Calculated properties

[HSE06+D3] tetragonal germanium ditelluride in I4̄2d: total magnetization per formula unit = 0.00 μB
[MGGAC] Sc2CoGa in P4/mmm (remark: other calculations of this phase find no net moment): total magnetization per formula unit = 0.88 μB
[r2SCAN] trigonal Sr₇Bi₈Ru₆O₄₂ in P3: total magnetization per formula unit = 0.00 μB
[r²SCAN+D4] monoclinic ScGe₂F₇ in C2: total magnetization per formula unit = 0.00 μB
[HSE06] LiCaFeF6 in P-31c (remark: the magnetic order is undecided): total magnetization per formula unit = 0.00 μB
[LDA] trigonal Ti₂Nb₃Ge₃ in P3: total magnetization per formula unit = 0.00 μB
[HSE06+D3] monoclinic MgB₄O₆(OH)₂ in P2: total magnetization per formula unit = 0.00 μB
[r2SCAN] monoclinic CaMnHf₂Se₆ in C2/m (remark: the magnetic order is undecided): total magnetization per formula unit = 1.67 μB
[PBEsol] tetragonal iron hemiboride in I4/mcm: total magnetization per formula unit = 3.37 μB
[r2SCAN] tetragonal V₂Co₅Si₃ in I4/m: total magnetization per formula unit = 7.0 μB
[r2SCAN] tetragonal EuCuSF in P4/nmm: total magnetization per formula unit = 7.0 μB
[r2SCAN] monoclinic Gd₃Cu₂AgO₆ in C2/m (remark: another spin order may be lower): total magnetization per formula unit = 21.0 μB
[HSE06] tetragonal Cu₂Hg₂AsI₃ in P4̄m2: total magnetization per formula unit = 0.00 μB
[r2SCAN] orthorhombic Nb₂CuSi₂ in Immm: total magnetization per formula unit = 0.00 μB
[r2SCAN] hexagonal Sc₂ZrCdB₄ in P6̄m2 (remark: the magnetic order is undecided): total magnetization per formula unit = 0.54 μB
[PBE] orthorhombic Ba₂CoSi₃ in Fddd: total magnetization per formula unit = 0.00 μB